r²SCAN predicts that Ba4Ga6O12S (I-43m) (at 300 K) has a median mean free path (MFP) of heat-conducting phonons of 19 nm, a median v_g of heat-carrying phonons of 2.0 km/s and a median τ of heat-carrying phonons of 7.3 ps.
r2SCAN+rVV10 predicts that Ag3Hg2In3Te8 (#81) (T = 300 K) has a median mean free path (MFP) of heat-conducting phonons of 28 nm, a median v_g of heat-carrying phonons of 1.5 km/s and a median τ of heat-carrying phonons of 13 ps.
r²SCAN gives GaRuF6 (#148) (T = 300 K) a median mean free path (MFP) of heat-conducting phonons of 33 nm, a median v_g of heat-carrying phonons of 3.6 km/s and a median τ of heat-carrying phonons of 9.1 ps.
r2SCAN+U gives NiPt2O6 (#162) (T = 600 K) a median mean free path (MFP) of heat-conducting phonons of 24 nm, a median v_g of heat-carrying phonons of 2.4 km/s and a median τ of heat-carrying phonons of 9.5 ps.
r²SCAN gives ZrCuSiAs-type LaZnAsO (T = 300 K) a median mean free path (MFP) of heat-conducting phonons of 22 nm, a median v_g of heat-carrying phonons of 2.4 km/s and a median τ of heat-carrying phonons of 11 ps.
r2SCAN+rVV10 gives Tl4ThTe4 (#12) (T = 300 K) a median mean free path (MFP) of heat-conducting phonons of 13 nm, a median v_g of heat-carrying phonons of 1.0 km/s and a median τ of heat-carrying phonons of 11 ps.
r2SCAN+rVV10 predicts that chalcopyrite CdSnAs2 (I-42d) (at 600 K) has a median mean free path (MFP) of heat-conducting phonons of 94 nm, a median v_g of heat-carrying phonons of 2.1 km/s and a median τ of heat-carrying phonons of 44 ps.
r²SCAN predicts that Ru5Si3 (Pbam) (at 600 K) has a median mean free path (MFP) of heat-conducting phonons of 13 nm, a median v_g of heat-carrying phonons of 3.3 km/s and a median τ of heat-carrying phonons of 3.5 ps.
r2SCAN+rVV10 predicts that C6H6NO8PrS (P-1) (at 300 K) has a median mean free path (MFP) of heat-conducting phonons of 22 nm, a median v_g of heat-carrying phonons of 3.0 km/s and a median τ of heat-carrying phonons of 6.8 ps.
r²SCAN predicts that copper niobate (#2) (T = 300 K) has a median mean free path (MFP) of heat-conducting phonons of 23 nm, a median v_g of heat-carrying phonons of 3.0 km/s and a median τ of heat-carrying phonons of 7.3 ps.
r2SCAN+rVV10 gives CaGaAlSe4 (#125) (T = 300 K) a median mean free path (MFP) of heat-conducting phonons of 21 nm, a median v_g of heat-carrying phonons of 2.3 km/s and a median τ of heat-carrying phonons of 8.2 ps.
r2SCAN+U predicts that FeGaIrO6 (#163) (T = 600 K) has a median mean free path (MFP) of heat-conducting phonons of 14 nm, a median v_g of heat-carrying phonons of 3.1 km/s and a median τ of heat-carrying phonons of 3.9 ps.